DFT results

CuPt₃Ge₆ (R3̄m) was studied in DFT-PBEsol, where its unit-cell volume (hexagonal axes, 30 atoms) equals 520.5 Å³.

Within PET-MAD-S 1.6 (machine-learned potential), GaCs₂AgF₆ (P3̄m1) is found to have a volume of the conventional unit cell (10 atoms) of 201.5 Å³.

Within DFT-PBEsol, Zr6AlSb (C2/m) is found to have a unit cell volume (Z = 2) of 337.5 Å³ and a volume per atom of 21.09 Å³.

Within DFT-PBEsol, nitratine (NaNO₃) is found to have a volume of the unit cell (hexagonal axes) of 372.4 Å³ and a number of atoms in the cell of 30.

GaSc₂N₃ (P3̄m1) was studied in PET-OMAD-S (machine-learned potential), where its conventional cell volume (6 atoms) equals 63.33 Å³.

In₄P₂AsSb (P4̄2m) was studied in SevenNet-0 (machine-learned potential), where its unit cell volume equals 236.6 Å³ and its number of formula units Z equals 1.

TaP2 (C2/m) was studied in DFT (LDA), where its unit cell volume (12 atoms) equals 183.9 Å³.

AcSbO (P4/nmm) was studied in r²SCAN+rVV10, where its volume of the conventional unit cell equals 156.2 Å³ and its number of atoms in the cell equals 6.